compound; space group; theory; result
Au3In2Sn; R32, rhombohedral; HSE06 hybrid DFT; "unit cell volume (hexagonal axes, 18 atoms) 409.8 Å³; volume per atom 22.77 Å³"
Mn2CoSn3; Cmmm, orthorhombic; SevenNet-0 (machine-learned potential); "cell volume (12 atoms) 223.3 Å³; volume per atom 18.61 Å³"
Yb4OCl6; P6_3mc, hexagonal; r2SCAN meta-GGA; "volume of the conventional unit cell 483.8 Å³; number of formula units Z 2; volume per atom 21.99 Å³"
andalusite (Al2SiO5); -; GGA-PBEsol; "volume of the conventional unit cell 344.8 Å³; number of atoms in the cell 32; volume per atom 10.77 Å³"
KMgP; P4/nmm, tetragonal; r2SCAN+rVV10; conventional cell volume (6 atoms) 147.5 Å³
wurtzite BeTe; P63mc; r2SCAN meta-GGA; "cell volume V (4 atoms) 90.56 Å³; volume per atom 22.64 Å³"
Rb4AuBr2Cl; P2/m, monoclinic; PET-OMAD-S (machine-learned potential); "cell volume V 312.1 Å³; number of atoms in the cell 8"
lead aluminate (PbAl2O4); P6_322, hexagonal; MS2; "unit cell volume 195.2 Å³; number of formula units Z 2"
SrCaTi2N4; P4mm, tetragonal; r2SCAN-L; unit-cell volume (8 atoms) 111.9 Å³
Hf2Ti2Cd2AlGa; Pmm2, orthorhombic; GGA-PBEsol; "volume of the conventional unit cell 285.2 Å³; number of formula units Z 2"
Ag2ZnSb; Pnma, orthorhombic; r2SCAN+rVV10; unit-cell volume (Z = 4) 306.6 Å³
Lu2ScBiO6; R3; r2SCAN+rVV10; unit-cell volume (hexagonal axes, 30 atoms) 409.0 Å³